LiNi4Cu7 (space group P-1); RPBE (remark: on (−121)); double layer's capacitance in RPBE 17.2 μF/cm²; potential of zero charge in RPBE -0.49 V